Computed values

trigonal CdSnTeO₆ (#149); HSE06; volume of the unit cell: 116.5 Å³; number of formula units Z: 1; volume per atom: 12.95 Å³
trigonal intermetallic Ni₂RuAl₃ (#164); GGA-PBE; volume of the unit cell: 75.83 Å³; number of atoms in the cell: 6
monoclinic erbium gold telluride Er₇Au₂Te₂ (#12); r²SCAN+rVV10; volume of the unit cell (Z = 4): 1161 Å³
PtSe2Cl6 (P-1); PET-OMat-S+D3(BJ) (machine-learned potential); volume of the unit cell: 241.7 Å³; number of atoms in the cell: 9; volume per atom: 26.86 Å³
cubic barium platinum phosphide BaPtP (#198); PET-OMAD-S (machine-learned potential); volume of the unit cell (Z = 4): 275.9 Å³
monoclinic K₂TeSe₃ (#14); r²SCAN; volume of the unit cell: 870.7 Å³; number of formula units Z: 4
orthorhombic intermetallic ZrMoAl (#74); r²SCAN; volume of the unit cell (12 atoms): 214.7 Å³
rhombohedral barium manganese iridium oxide Ba₃Mn₂IrO₉ (#166); r²SCAN; volume of the unit cell (hexagonal axes, Z = 3): 598.5 Å³; volume per atom: 13.30 Å³
BaPbZr2O6 (Amm2); GGA-PBEsol; volume of the unit cell: 291.1 Å³; number of formula units Z: 2
In2SnS5 (P1); HSE06; volume of the unit cell: 245.7 Å³; number of atoms in the cell: 8
orthorhombic lead thulium selenide PbTm₂Se₄ (#62); r²SCAN+rVV10; volume of the unit cell: 742.3 Å³; number of formula units Z: 4
trigonal TiSiC₂ (#156); PET-MAD-S 1.6 (machine-learned potential); volume of the unit cell: 46.84 Å³; number of formula units Z: 1